DFT results

Task: estimate the r2SCAN+U result for Co2P3O10 [P-1].
Answer: conventional cell volume 450.9 Å³ and number of atoms in the cell 30

Task: estimate the PET-OMat-S (machine-learned potential) result for Ni2MoFe2 [C2/m].
Answer: conventional cell volume 120.4 Å³, number of formula units Z 2 and volume per atom 12.04 Å³

Q: What does r²SCAN give for Al3Cu2NiHfY2 [Amm2]?
A: The conventional cell volume is 319.8 Å³ and the number of formula units Z is 2.

Q: What does r2SCAN+rVV10 give for NbZr2SrTe2 [P4/mmm]?
A: The conventional cell volume (6 atoms) is 145.7 Å³.

Task: estimate the rVV10 result for PtLaZn [P4/nmm].
Answer: conventional cell volume 137.7 Å³ and number of formula units Z 2

Task: estimate the PBE result for Pt2RhTe6 [C2/m].
Answer: conventional cell volume 456.5 Å³ and number of atoms in the cell 18

Task: estimate the r2SCAN+SOC result for AgPd5Si [P4/mmm].
Answer: conventional cell volume 107.7 Å³, number of atoms in the cell 7 and volume per atom 15.39 Å³

Q: What does MACE-MPA-0 (machine-learned potential) give for Ru4NbTi [F-43m]?
A: The conventional cell volume is 371.5 Å³ and the number of atoms in the cell is 24.

Q: What does r²SCAN give for Al2CrS4 [Fd-3m]?
A: The conventional cell volume (Z = 8) is 1026 Å³ and the volume per atom is 18.32 Å³.

Task: estimate the PBE result for L12 AgAu3 [Pm-3m].
Answer: conventional cell volume (Z = 1) 71.29 Å³

Task: estimate the PET-OMat-S (machine-learned potential) result for AlPtCo [P3m1].
Answer: conventional cell volume (Z = 1) 40.75 Å³ and volume per atom 13.58 Å³

Task: estimate the r²SCAN result for TiW2VC2 [Pm].
Answer: conventional cell volume (Z = 1) 72.68 Å³ and volume per atom 12.11 Å³

Task: estimate the HSE06+D3 result for Sr2SeI2 [R-3m].
Answer: conventional cell volume (hexagonal axes) 591.1 Å³ and number of atoms in the cell 15

Task: estimate the r2SCAN+D3(BJ) result for C5H4N2O2 [P21/m].
Answer: conventional cell volume (Z = 2) 247.3 Å³

Q: What does PET-OMAD-S (machine-learned potential) give for CaRhSiN [P4/nmm]?
A: The conventional cell volume is 122.7 Å³, the number of atoms in the cell is 8 and the volume per atom is 15.34 Å³.

Q: What does HSE06 give for NaO8 [F222] (remark: doubtful: it relaxed to a cell whose proportions differ from the given one's by over 8%)?
A: The conventional cell volume is 467.2 Å³ and the number of formula units Z is 4.

Task: estimate the r²SCAN result for GaInIr2 [P4/mmm].
Answer: conventional cell volume 61.20 Å³ and number of atoms in the cell 4

Task: estimate the PBEsol result for SnCd4Se5 [Imm2].
Answer: conventional cell volume 594.3 Å³, number of formula units Z 2 and volume per atom 29.72 Å³

Task: estimate the PBEsol result for Al5Cu4Co3 [Cmm2].
Answer: conventional cell volume (Z = 2) 306.7 Å³ and volume per atom 12.78 Å³

Task: estimate the PET-OMat-S (machine-learned potential) result for CdBeGe2As4 [I-42m].
Answer: conventional cell volume (16 atoms) 370.0 Å³ and volume per atom 23.13 Å³

Task: estimate the PBEsol result for AgLiF2 [Cm].
Answer: conventional cell volume 275.5 Å³, number of formula units Z 6 and volume per atom 11.48 Å³

Q: What does r2SCAN+D3(BJ) give for TiAg2Li2S4 [I-42m]?
A: The conventional cell volume (Z = 2) is 364.6 Å³.

Q: What does MACE-MPA-0 (machine-learned potential) give for YAlO3 [R-3c]?
A: The conventional cell volume (hexagonal axes) is 311.3 Å³, the number of formula units Z is 6 and the volume per atom is 10.38 Å³.

Q: What does r²SCAN give for SnPdCa4 [C2/c]?
A: The conventional cell volume (24 atoms) is 739.2 Å³.